Computed values

crystal  space group  case  functional  remark  result
Fe8Pt  I4/mmm  (103) surface  r2SCAN  -  surface energy σ 2.33 J/m^2
tetragonal Ag3Zn2F7  I4/mmm, #139  -  r2SCAN  -  m_e* 0.44 m_e
tetragonal LaYCu2O2Te2  P4mm, #99  -  r2SCAN  -  Froehlich coupling parameter of the electron polaron 2.27; E_b (electron polaron) 76 meV; Fröhlich polaron coupling constant for holes 1.37; binding energy E_pol of a hole polaron 47 meV; average energy of the polar longitudinal-optic modes 33 meV
CaCu5-type ThIr5(10-10) with a cubic ScSb(100) overlayer  -  -  r2SCAN+rVV10  -  W_sep 2.34 J/m^2; minimum atom–atom distance between film and substrate 2.45 Å; ΔΦ (ScSb relative to ThIr5) -1.40 eV
trigonal ordered WTe0.5Se1.5  P3m1, #156  -  r2SCAN  -  E_g (r2SCAN, no SOC) 0.96 eV
tetragonal Ca4AsS2Br  I4/mmm, #139  -  r2SCAN+rVV10  -  ⟨V_Bader⟩(Ca) 13.8 Å^3; ⟨V_Bader⟩(As) 39.7 Å^3; ⟨V_Bader⟩(S) 35.0 Å^3; ⟨V_Bader⟩(Br) 33.5 Å^3
orthorhombic Y2Ir2Co  Immm, #71  -  PET-OMat-S (machine-learned potential)  -  softest optical mode frequency at q = 0 (negative if unstable) 78.21 cm-1
Ca8In2Al  Immm  -  r2SCAN  -  mean atoms-in-molecules (AIM) charge on Ca 1.19 e; mean atoms-in-molecules (AIM) charge on In -3.13 e; mean atoms-in-molecules (AIM) charge on Al -3.24 e
CaMgPd2Si2  P-3m1  +0.5% uniaxial strain along [11-20]  r2SCAN  -  DOS within ~0.2 eV of E_F 0.391 states/eV per atom; energy relative to the unstrained structure 0.237 meV/atom; uniaxial stress (tension positive) 0.730 GPa
tetragonal RbAlSiO4  I-4, #82  -  PBEsol  doubtful  reciprocal of the direction-averaged inverse hole effective mass 1.939 m_e
Ga4Al3P3Sb4  R3m  +2.25% shear strain between [0001] and [1-100]  HSE06  -  computed band gap 0.19 eV
Fm-3m Au(111) on P-62m NaO(10-10)  -  -  r2SCAN+rVV10 with HSE06 band edges  this method failed a lab check: a barrier's change between two metals on one substrate  n-type Schottky barrier height 2.55 eV; p-type Schottky barrier height 1.43 eV
Hf3NiSi3  C2/m  -  r2SCAN  -  interband part of Im ε(ω) at a photon energy of 3 eV 15; interband part of Im ε(ω) at a photon energy of 5 eV 11
tetragonal Ba2OsC2  I4/mmm, #139  -  r2SCAN  -  net magnetic moment μ 0.00 μB/atom
rhombohedral ordered HgTe0.8S0.2  R3m, #160  -  r2SCAN+rVV10  -  unscreened plasma frequency 0.28 eV; square root of the mean-square Fermi velocity 2.15 ×10⁵ m/s; minimum plasma energy ħω_p 0.16 eV; ħω_p (max) 0.32 eV
orthorhombic dicalcium germanide  -  -  r2SCAN  -  E_f -0.72 eV/atom
C11H13NO4  P-1  -  r2SCAN+rVV10  -  electron effective mass m_e* at 2° from a 2.6 m_e; electron effective mass at 16° from the b axis 3.2 m_e; effective electron mass along c* 50 m_e
Mn2HgC  R-3m  -  mBEEF  -  net magnetic moment μ 1.36 μB/atom
triclinic InSiS3  P1, #1  -  HSE06  -  computed minimum direct band gap 3.62 eV; computed SOC-corrected band gap 3.54 eV
Ti2Fe4Al3  P-3m1  -  r2SCAN  -  E_f -0.30 eV/atom
tetragonal Mo3Al4  I4/mmm, #139  with the lattice vectors of Fe3Al4  PBEsol+DMFT  -  computed band gap 0.00 eV
ZrAl2Ge2  Cmcm  -  r2SCAN  -  density of states at the Fermi level 0.45 per eV per atom
cubic calcium fluoride (CaF2)  Fm-3m, #225  vanadium dopant on a Ca site  HSE06  -  E_ZPL (hole capture, initial charge 0) 5.46 eV; relaxation energy E_rel (hole capture, initial charge 0) 2.12 eV; mean phonon energy ħω for hole capture at q = 0 45 meV; lower bound on the HR factor for hole capture at charge 0 47.4; classical nonradiative hole-trapping barrier (defect charge 0 before capture) 1.32 eV; luminescence peak if a centre of charge 0 captures a hole radiatively 3.34 eV
trigonal ordered Hf0.5Zr1.5GeN  P3m1, #156  -  optB88-vdW  -  DOS within ~0.2 eV of E_F 0.421 states/eV per atom